## N2 Pd1 Ti4 (space group Cmcm, No. 63)
DFT (r2SCAN) results
occupation n_3d per Ti atom: 2.7
E_F-referenced center of mass of the occupied Ti 3d partial DOS: -2.40 eV
occupation n_4d per Pd atom: 9.1
E_F-referenced center of mass of the occupied Pd 4d partial DOS: -4.10 eV
occupation n_2p per N atom: 4.2
E_F-referenced center of mass of the occupied N 2p partial DOS: -5.18 eV

## Ba2SrWO6 (space group C2/m)
DFT (r2SCAN) results
electron Fröhlich parameter α_e: 3.07
stabilisation energy of the electron polaron: 187 meV
m*_pol (electron): 1.8 m_e
hole Fröhlich parameter α_h: 5.68
mean energy of the longitudinal polar phonons: 58 meV

## Ga2 Ru4 Sc1 Zn1 (space group P4/mmm, No. 123)
DFT (r2SCAN) results
incompressibility: 193 GPa

## Al1 Hf1 Mn1 (space group Amm2, No. 38)
PBEsol+DMFT at 600 K with a fixed double counting, paramagnetic results
band gap of the paramagnetic state from DMFT: 0.0 eV
maximum instantaneous local moment along a single axis (DMFT): 2.79 μB
largest PM-state long-lived site magnetic moment along one axis calculated with DMFT: 2.17 μB

## BaCu2F8 (space group I-4)
r2SCAN shifted to the HSE06 gap results
n_⊥c (λ = 589 nm): 1.75
refractive index at 589 nm for light polarized along c: 1.54

## Bi1 Cs1 Mg4 Sb2 (space group P4/mmm, No. 123)
r2SCAN+rVV10 results
magnitude of the Mg quadrupole coupling constant: 8.55 MHz
highest-frequency Mg NQR line: 2.52 MHz
principal component of the electric field gradient at the bismuth site: 4.95 ×10²¹ V/m²
Bi quadrupolar asymmetry parameter η_Q: 0.00
magnitude of the Bi quadrupole coupling constant: 50.5 MHz
highest-frequency Bi NQR line: 8.41 MHz

## Ba5PdAu4 (space group P4/mmm)
DFT (r2SCAN) results
average QTAIM charge of Ba: 1.22 e
average QTAIM charge of Pd: -1.26 e
average QTAIM charge of Au: -1.21 e

## RbPrS2 (space group R-3m), at 300 K
r2SCAN+rVV10 results
phonon frequency at 50% of cumulative κ_lat (grain size 100 nm): 62 1/cm
phonon frequency at 90% of cumulative κ_lat (grain size 100 nm): 121 1/cm

## Ga4 Ir2 Ru1 Sn1 (space group Pnn2, No. 34)
DFT (r2SCAN) results
magnetic moment per atom: 0.00 μB/atom

## In1 La2 Ni4 Pb1 (space group Pmm2, No. 25), superlattice with a 1 + 1 repeat
DFT (r2SCAN) results
crystal density: 8.720 g/cc
mean NN distance: 2.608 Å
length of lattice vector a: 4.107 Å
b-axis length: 5.317 Å
lattice parameter c: 7.277 Å
average distance from In to its 4 nearest neighbors: 2.649 Å

## Al1 Sb1 Te1 Zn1 (space group R3m, No. 160)
r2SCAN + SOC results
undoped thermopower S at 900 K with relaxation time inversely proportional to the DOS: -597 uV/K

## Al1 Au2 Ga1 Y1 (space group P4/nmm, No. 129)
DFT (r2SCAN) results
shear modulus μ: 34.3 GPa
elastic modulus: 93.5 GPa
Poisson's ratio: 0.36
crystal density: 9.86 g/cc
bulk modulus under hydrostatic loading: 112 GPa
universal elastic anisotropy index: 0.31

## Cd1 Li2 Se4 U1 (space group P2/m, No. 10)
r2SCAN shifted to the HSE06 gap results
calculated E_onset − E_g: 0.32 eV
optical absorption edge at 10 μm⁻¹ (direct transitions only): 2.82 eV
α_direct at λ = 589 nm: 0.00 per μm
ideal solar cell efficiency η (thickness L = 0.5 μm, direct absorption): 12.8 %

## Br6 Ir1 K1 Na1 (space group P312, No. 149)
r2SCAN+rVV10 results
μ_0M_s: 0.041 T
spin polarisation P(E_F): -99 %

## Pd1 Sn4 Sr2 Zn3 (space group P4̄m2, No. 115)
DFT (r2SCAN) results
ε′(633 nm): 2.1
imaginary part of the dielectric function at 633 nm: 16

## BaSnO₃(110) on SrBiO₃(010)
r2SCAN+rVV10 results
work per unit area to separate the interface into two free surfaces: 2.42 J/m²
shortest distance across the interface: 2.04 Å
interface dipole: 0.539 eV